crystal, symmetry, functional, result
InGdRb₂O₄, P3̄m1, r2SCAN, volume of the unit cell 132.7 Å³; number of formula units Z 1
Pt₇Ag, R3̄m, r2SCAN, volume of the unit cell (hexagonal axes) 372.4 Å³; number of formula units Z 3
TaScO₄, I4₁/a, LDA, volume of the unit cell 248.1 Å³; number of formula units Z 4
Cu2ScO4, I41/a, r2SCAN, volume of the unit cell 276.4 Å³; number of atoms in the cell 28